First-principles data

Calculations on TaIrAs (space group Pnma) with r²SCAN yield a unit-cell volume of 186.6 Å³ and a number of formula units Z of 4.

Calculations on TlF3 (thallium trifluoride) (space group Immm) with r²SCAN yield a unit cell volume (16 atoms) of 232.3 Å³.